Calculated properties

Q: What does r2SCAN with HSE06 band edges give for the Ga(Ge) defect in CuAlGeS4 (I-4, tetragonal) (remark: further charges may be stable)?
A: The number of unpaired spins in charge state 0 is 1 and the number of unpaired spins in charge state -1 is 0.00.

Task: estimate the r2SCAN with HSE06 band edges result for the C(O) defect in RbYO2 (R-3m, rhombohedral) (remark: further charges may be stable).
Answer: number of unpaired spins in charge state +4 0.00, number of unpaired spins in charge state 0 2, number of unpaired spins in charge state -1 1 and number of unpaired spins in charge state -2 0.00

Q: What does r2SCAN+rVV10 with HSE06 band edges give for the P(S) defect in BS2 (P21/c, monoclinic) (on the 4e position, fractional coordinates 0.39, 0.74, 0.78)?
A: The number of unpaired spins in charge state +1 is 0.00, the number of unpaired spins in charge state 0 is 1 and the number of unpaired spins in charge state -1 is 0.00.

Q: What does r2SCAN with HSE06 band edges give for the Ge(Si) defect in ordered Ge0.5Si0.5S2 (I-4, tetragonal) (remark: further charges may be stable)?
A: The number of unpaired spins in charge state +1 is 1 and the number of unpaired spins in charge state 0 is 0.00.

Q: What does r2SCAN with HSE06 band edges give for the O(i) defect in CaAs2O6 (P-31m, trigonal) (remark: further charges may be stable)?
A: The number of unpaired spins in charge state +3 is 1, the number of unpaired spins in charge state +1 is 1, the number of unpaired spins in charge state 0 is 0.00 and the number of unpaired spins in charge state -2 is 0.00.

Task: estimate the r2SCAN with HSE06 band edges result for the Na(i) defect in t-ZrO2 (remark: further charges may be stable).
Answer: number of unpaired spins in charge state +1 0.00 and number of unpaired spins in charge state 0 1

Task: estimate the r2SCAN with HSE06 band edges result for V on Sn's site in Cu2BeSnSe4 (I-4).
Answer: number of unpaired spins in charge state +1 0.00, number of unpaired spins in charge state 0 1 and number of unpaired spins in charge state -1 2

Q: What does r2SCAN with HSE06 band edges give for the Al(Zr) defect in NASICON-type BaZr4(PO4)6 (6c (0, 0, 0.15)) (remark: further charges may be stable)?
A: The number of unpaired spins in charge state 0 is 1 and the number of unpaired spins in charge state -1 is 0.00.

Task: estimate the r2SCAN+rVV10 with HSE06 band edges result for the V(O) defect in SrBi2O4 (C2/m, monoclinic) (4i Wyckoff site with reduced coordinates (0.33, 0, 0.58)) (remark: further charges may be stable).
Answer: number of unpaired spins in charge state +2 0.00, number of unpaired spins in charge state +1 1 and number of unpaired spins in charge state 0 0.00

Task: estimate the r2SCAN with HSE06 band edges result for the Ni(Zn) defect in ZrCuSiAs-type LaZnAsO (P4/nmm, tetragonal).
Answer: number of unpaired spins in charge state 0 2, number of unpaired spins in charge state -1 1 and number of unpaired spins in charge state -2 0.00

Q: What does r2SCAN+rVV10 with HSE06 band edges give for the V(Te) defect in AgIn2SbTe2 (Cmc21, orthorhombic)?
A: The number of unpaired spins in charge state 0 is 0.00, the number of unpaired spins in charge state -1 is 1 and the number of unpaired spins in charge state -2 is 0.00.

Q: What does r2SCAN with HSE06 band edges give for the V(W) defect in Li4WO5 (P-1, triclinic)?
A: The number of unpaired spins in charge state +1 is 1, the number of unpaired spins in charge state 0 is 0.00, the number of unpaired spins in charge state -1 is 1, the number of unpaired spins in charge state -2 is 0.00 and the number of unpaired spins in charge state -4 is 2.

Task: estimate the r2SCAN with HSE06 band edges result for O vacancy in Sr2GaNbO6 (I4/m) (site 4e at 0 0 0.25) (remark: further charges may be stable).
Answer: number of unpaired spins in charge state +2 0.00, number of unpaired spins in charge state 0 0.00, number of unpaired spins in charge state -1 1 and number of unpaired spins in charge state -2 2

Q: What does r2SCAN+rVV10 with HSE06 band edges give for the Se(Ge) defect in cristobalite-like GeSe2 (I-42d, tetragonal)?
A: The number of unpaired spins in charge state +2 is 0.00, the number of unpaired spins in charge state 0 is 0.00, the number of unpaired spins in charge state -1 is 1 and the number of unpaired spins in charge state -2 is 0.00.

Task: estimate the r2SCAN with HSE06 band edges result for the Cr(Hf) defect in ordered Hf0.25Zr0.75O2 (I-42m, tetragonal).
Answer: number of unpaired spins in charge state +2 0.00, number of unpaired spins in charge state +1 1, number of unpaired spins in charge state 0 2, number of unpaired spins in charge state -1 3, number of unpaired spins in charge state -2 4 and number of unpaired spins in charge state -4 2

Task: estimate the r2SCAN with HSE06 band edges result for the V(O) defect in Y4GeO8 (Pnma, orthorhombic) (4c (0.12, 0.25, 0.78)) (remark: further charges may be stable).
Answer: number of unpaired spins in charge state +2 0.00, number of unpaired spins in charge state +1 1 and number of unpaired spins in charge state 0 0.00

Task: estimate the r2SCAN with HSE06 band edges result for the Ti(Al) defect in MgAl2TiO6 (R3, rhombohedral) (Wyckoff position 3a (0, 0, 0.21)).
Answer: number of unpaired spins in charge state +1 0.00, number of unpaired spins in charge state 0 1 and number of unpaired spins in charge state -1 2

Task: estimate the r2SCAN with HSE06 band edges result for the Mn(Sn) defect in ZnSnAsP (I212121, orthorhombic) (remark: further charges may be stable).
Answer: number of unpaired spins in charge state 0 3, number of unpaired spins in charge state -1 4 and number of unpaired spins in charge state -2 5

Q: What does r2SCAN with HSE06 band edges give for the N(O) defect in 1:2 ordered perovskite Ba3MgTa2O9 (on the 3e position, fractional coordinates 0.5, 0, 0)?
A: The number of unpaired spins in charge state +2 is 1, the number of unpaired spins in charge state +1 is 2, the number of unpaired spins in charge state 0 is 1 and the number of unpaired spins in charge state -1 is 0.00.

Q: What does r2SCAN with HSE06 band edges give for the Nb(Ti) defect in Ti(SeO3)2 (P21/c, monoclinic) (remark: further charges may be stable)?
A: The number of unpaired spins in charge state +1 is 0.00 and the number of unpaired spins in charge state 0 is 1.

Task: estimate the r2SCAN with HSE06 band edges result for the Cu(Zr) defect in NaCuZrS3 (Cmcm, orthorhombic).
Answer: number of unpaired spins in charge state -2 1 and number of unpaired spins in charge state -3 0.00

Q: What does r2SCAN with HSE06 band edges give for the Cl(O) defect in GaVO4 (Cmcm, orthorhombic) (at (0, 0.24, 0.03), Wyckoff 8f) (remark: further charges may be stable)?
A: The number of unpaired spins in charge state +1 is 0.00 and the number of unpaired spins in charge state 0 is 1.

Task: estimate the r2SCAN+rVV10 with HSE06 band edges result for the As(Te) defect in Rb2Te3 (Pnma, orthorhombic) (4c (0.38, 0.25, 0.17)).
Answer: number of unpaired spins in charge state +1 0.00, number of unpaired spins in charge state 0 1 and number of unpaired spins in charge state -1 0.00

Q: What does r2SCAN with HSE06 band edges give for the Se(i) defect in Mg3SeS2 (Immm, orthorhombic)?
A: The number of unpaired spins in charge state +2 is 0.00, the number of unpaired spins in charge state +1 is 1 and the number of unpaired spins in charge state 0 is 0.00.

Q: What does r2SCAN with HSE06 band edges give for interstitial Ba in Ba2TiO4 (P21/c) (remark: further charges may be stable)?
A: The number of unpaired spins in charge state +2 is 0.00 and the number of unpaired spins in charge state +1 is 1.

Task: estimate the r2SCAN with HSE06 band edges result for the La(Ca) defect in CaSeO4 (I41/a, tetragonal).
Answer: number of unpaired spins in charge state +1 0.00, number of unpaired spins in charge state 0 1 and number of unpaired spins in charge state -1 0.00

Q: What does r2SCAN+rVV10 with HSE06 band edges give for Fe on Sc's site in BiScS3 (P21/m)?
A: The number of unpaired spins in charge state 0 is 5 and the number of unpaired spins in charge state -1 is 4.

Q: What does r2SCAN with HSE06 band edges give for Li on Mg's site in Mg3HgO4 (Cmmm) (site 4f at 0.25 0.25 0.5) (remark: further charges may be stable)?
A: The number of unpaired spins in charge state 0 is 1 and the number of unpaired spins in charge state -1 is 0.00.

Q: What does r2SCAN+rVV10 with HSE06 band edges give for the Ca(Y) defect in LiCaYBr6 (P-31c, trigonal) (remark: further charges may be stable)?
A: The number of unpaired spins in charge state 0 is 1 and the number of unpaired spins in charge state -1 is 0.00.

Q: What does r2SCAN with HSE06 band edges give for the Fe(Zn) defect in wurtzite ZnS (P63mc, hexagonal)?
A: The number of unpaired spins in charge state +1 is 5, the number of unpaired spins in charge state 0 is 4 and the number of unpaired spins in charge state -1 is 3.

Q: What does r2SCAN with HSE06 band edges give for the La(Ca) defect in Ca2CuZn2P3 (P63/mmc, hexagonal)?
A: The number of unpaired spins in charge state +1 is 0.00 and the number of unpaired spins in charge state 0 is 1.

Q: What does r2SCAN with HSE06 band edges give for the Co(Hf) defect in CaHfTi2O7 (P-1, triclinic) (2i Wyckoff site with reduced coordinates (0.5, 0.76, 0.97)) (remark: further charges may be stable)?
A: The number of unpaired spins in charge state +3 is 2, the number of unpaired spins in charge state +2 is 1, the number of unpaired spins in charge state 0 is 5, the number of unpaired spins in charge state -1 is 4 and the number of unpaired spins in charge state -2 is 3.